Computed values

According to r²SCAN, KSb(CO3)2 [C2/c] has an electrons per atom (filled shells, K 3p) of 6.0, a band centre from the valence band top (filled shells, K 3p) of -11.40 eV, an electrons per atom (filled shells, Sb 5s) of 1.8, a band centre from the valence band top (filled shells, Sb 5s) of -5.88 eV, an electrons per atom (filled shells, Sb 5p) of 1.4 and a band centre from the valence band top (filled shells, Sb 5p) of -3.59 eV.

At the r²SCAN level, triclinic Ni₈Pt₆Al [No. 2] shows an electrons per atom (filled shells, Ni 3d) of 8.8, a band centre from the Fermi level (filled shells, Ni 3d) of -2.07 eV, an electrons per atom (filled shells, Pt 5d) of 9.0, a band centre from the Fermi level (filled shells, Pt 5d) of -3.91 eV, an electrons per atom (filled shells, Al 3p) of 2.4 and a band centre from the Fermi level (filled shells, Al 3p) of -4.79 eV.

According to r²SCAN, tetragonal HfTi₄Bi₄ [No. 87] has an electrons per atom (filled shells, Hf 5d) of 3.1, a band centre from the Fermi level (filled shells, Hf 5d) of -1.73 eV, an electrons per atom (filled shells, Ti 3d) of 2.9, a band centre from the Fermi level (filled shells, Ti 3d) of -1.36 eV, an electrons per atom (filled shells, Bi 6s) of 1.7 and a band centre from the Fermi level (filled shells, Bi 6s) of -11.04 eV.

According to r2SCAN+rVV10, monoclinic C₁₆H₁₄I₂N₂ [No. 14] has an electrons per atom (filled shells, I 5p) of 4.9 and a band centre from the valence band top (filled shells, I 5p) of -1.32 eV.